Calculated properties

rigid-ion Morse (force field) gives ordered Zr<sub>0.75</sub>Ti<sub>0.25</sub>O<sub>2</sub> [Pmmm] a volume of the conventional unit cell of 129.4 Å³ and a number of atoms in the cell of 12.
DFT (r2SCAN) gives YScMn3FeGe4 [Pmm2] a volume of the conventional unit cell of 170.8 Å³ and a number of formula units Z of 1.
rSCAN predicts that GeO<sub>4</sub>Si [Cmmm] has a volume of the conventional unit cell of 102.7 Å³, a number of formula units Z of 2 and a volume per atom of 8.560 Å³.
DFT (LDA) predicts that GaGeSbSe4 [I-4m2] has a volume of the conventional unit cell of 319.0 Å³ and a number of formula units Z of 2.
DFT (PBEsol) gives chalcopyrite-type GeP<sub>2</sub>Zn a volume of the conventional unit cell of 314.3 Å³ and a number of formula units Z of 4.
DFT (r2SCAN) predicts that As<sub>3</sub>Fe<sub>2</sub>Ti<sub>4</sub> [Amm2] has a volume of the conventional unit cell (Z = 2) of 263.5 Å³.
DFT (r2SCAN) predicts that CuTaO3 [R-3c] has a volume of the conventional unit cell (hexagonal axes) of 330.0 Å³ and a number of atoms in the cell of 30.
SCAN gives β-P<sub>4</sub>Ru a volume of the conventional unit cell of 231.6 Å³ and a number of formula units Z of 3.